Na4UHf3S8 (space group No. 166)
functional: r2SCAN
E_f: -1.68 eV atom⁻¹

Ti3Te4 (space group No. 176)
functional: r2SCAN+rVV10
crystallographic density D_x: 5.85 g/cm3

SnSi3 (space group Cm), neutral Si-on-Sn antisite, 40-atom cell
functional: r2SCAN
average outward displacement of the defect's nearest neighbors: -0.176 angstrom
displacement d_max of the most displaced host atom: 0.181 angstrom

Y5Ni2As (space group I4/mcm)
functional: r2SCAN
spectral extent of optical hyperbolicity: 0.00 eV
average imaginary part of the interband relative permittivity (800–2500 nm): 37

SrAg2F6 (space group No. 63)
functional: r2SCAN
average volume per atom: 16.0 Å3/atom

V5P4 (space group No. 87)
functional: r2SCAN
bulk modulus K: 126 GPa

monolayer HfS2 on Ni(111)
functional: r2SCAN+rVV10
unrelaxed interfacial cleavage energy: 1.305 J m⁻²
interlayer distance: 2.018 angstrom
contact work function: 5.028 eV
VL shift on addition of the two-dimensional layer: 0.085 eV

tetragonal Mo2N(001) grown on tetragonal GeO2(110), fit 2
functional: r2SCAN+rVV10
closest atomic contact across the interface: 1.99 angstrom
interface dipole potential: -3.08 eV

LaYPt2Ge4 (space group No. 71)
functional: r2SCAN
mean Bader effective charge Q_B of La: 1.59 e
mean Bader effective charge Q_B of Y: 1.72 e
mean Bader effective charge Q_B of Pt: -1.30 e
mean Bader effective charge Q_B of Ge: -0.18 e

Mg5Au6Ga (space group No. 12), neutral Mg-on-Au antisite defect (Mg(Au)) (next to 6 Au, 1 Ga and 7 Mg), 24-atom cell, from the pure elements
functional: PBEsol
energy of formation: 0.65 eV

Na2AgMgF6 (space group No. 14)
functional: r2SCAN
magnetic moment: 0.00 μB/atom

NdScO3 (space group No. 62)
functional: BLYP
bulk modulus K: 150 GPa

amorphous Ti62Ge27Zr11 oxide
functional: r2SCAN+rVV10
remark: a learned potential made the glass; this method failed its lab check; its conductivities tend to be low
harmonic Allen-Feldman heat conductivity at 300 K: 1.05 W/mK
α(300 K): 0.416 mm²/s

Ti4TaC4 (space group No. 87)
functional: r2SCAN+rVV10
magnetic moment: 0.00 μB/atom

Cu2MnSb (space group No. 123)
functional: r2SCAN
optical reflectivity R at 450 nm: 51 %
optical reflectivity R at 550 nm: 62 %
optical reflectivity R at 633 nm: 55 %
optical reflectivity R at 650 nm: 55 %

FeOsO4 (space group No. 13)
functional: r2SCAN
crystallographic density D_x: 8.24 g/cm3
energy above the lowest-energy combination of other phases: 13 meV atom⁻¹
cohesive energy (E_coh): 5.38 eV atom⁻¹

CsRbC2O4 (space group P21/c)
functional: derived from HSE06, and from the study of self-trapping (r2SCAN+rVV10, with the carrier's self-interaction removed), with any spin-orbit correction
computed band gap (including any spin-orbit correction) minus the self-trapped hole level depth: 2.97 eV

MgAg–AlGaN2(000-1) interface
functional: r2SCAN with HSE06 band edges
remark: this method failed its lab check
electron injection barrier: 1.02 eV
hole injection barrier: 3.16 eV

GeSiO4 (space group No. 65), +2% biaxial strain in the (001) plane, other dimensions held
functional: GLLB-SC
computed lowest direct bandgap: 5.022 eV

ZnMnAlS4 (space group Imma)
functional: r2SCAN
root mean square displacement (RMSD) of Al along the crystallographic a axis at 298 K: 0.101 angstrom
Al rms displacement from equilibrium along b, ⟨u_b²⟩^(1/2), at 298 K: 0.090 angstrom
u_rms,∥c(Al, 298 K): 0.090 angstrom
root mean square displacement (RMSD) of S along the crystallographic a axis at 298 K: 0.096 angstrom
S rms displacement from equilibrium along b, ⟨u_b²⟩^(1/2), at 298 K: 0.088 angstrom
u_rms,∥c(S, 298 K): 0.086 angstrom

NpCuPO (space group No. 129)
functional: r2SCAN, harmonic
phonon cutoff frequency from r2SCAN: 508 1/cm
lowest wavenumber of the cell-doubling phonons calculated with r2SCAN (negative if imaginary): 44 1/cm
r2SCAN ratio of the top to the bottom of the first phonon gap (1 if gapless): 1.24
C_V per unit volume at 298 K (r²SCAN, harmonic): 2.472 MJ/(m³·K)

NaTa0.25Sb0.75O3/PbTiO3 on a (001) SrHf0.25Ti0.75O3 substrate
functional: a dielectric-dependent hybrid + SOC
remark: this method failed a lab check: barrier for electrons
conduction band lineup (PbTiO3 measured from NaTa0.25Sb0.75O3): 0.164 eV

Sr2CuAsP (space group No. 59)
functional: r2SCAN+rVV10
λ at the reflectance dip: 660 nm
reflectivity at the dip: 21 %

Li2Al2TiSi3O12 (space group P1)
functional: HSE06
computed band-gap energy: 4.88 eV

Ho5In3 (space group P63/mcm)
functional: r2SCAN
Drude plasma energy ħΩ_p: 1.73 eV
v_F,rms: 1.61 ×10⁵ m/s
electrical resistivity times electron MFP: 30.9 ×10⁻¹⁶ Ω m²
ω_p,min: 1.67 eV
ω_p,max: 1.84 eV
product of resistivity and electron mean free path along the most favourable axis: 27.4 ×10⁻¹⁶ Ω m²

amorphous Zn0.49Zr0.28Ga0.16Sn0.07O1.43
functional: r2SCAN+rVV10
remark: a learned potential made the glass
harmonic phonon specific heat at 100 K: 0.207 J/g·K
harmonic phonon specific heat at 150 K: 0.305 J/g·K
harmonic phonon specific heat at 200 K: 0.379 J/g·K
harmonic phonon specific heat at 250 K: 0.433 J/g·K
harmonic phonon specific heat at 300 K: 0.472 J/g·K
harmonic phonon specific heat at 400 K: 0.521 J/g·K

Ni3Nb(PO4)4 (space group No. 6)
functional: r2SCAN+U
g(E_F): 0.093 per eV per atom

Au6GeBi2(10-10) (space group No. 164), 10.1 Å film
functional: LDA
computed band-gap energy: 0.00 eV

Cd(BH4)2 (space group P42nm), electrons
functional: r2SCAN + SOC
maximum power factor divided by relaxation time at 300 K: 3.3 ×10¹⁰ W/(m K² s)
maximum power factor divided by relaxation time at 600 K: 12 ×10¹⁰ W/(m K² s)
maximum power factor divided by relaxation time at 900 K: 23 ×10¹⁰ W/(m K² s)

SiO2 (space group No. 12)
functional: r2SCAN shifted to the HSE06 gap
zero-frequency electronic refractive index: 1.42
electronic part of the relative permittivity (ε_el): 2.01
optical constant n at 589 nm: 1.42
long-wavelength Δn: 0.002
birefringence at 589 nm: 0.002
V-number: 88
experimental value: SiO2 (amorphous): electronic permittivity 2.25; SiO2 (amorphous, fused quartz): refractive index 1.46 (visible); SiO2 (quartz, P3121): size of the birefringence 0.009 (amethyst quartz)

Sc2SnTe (space group I-42d)
functional: PBEsol
remark: doubtful: the gap is so narrow that the bands may be inverted
hole effective mass m_h* harmonically averaged over directions: 0.596 mₑ

Sc2HfFe (space group No. 63)
functional: r2SCAN
g(E_F): 0.83 per eV per atom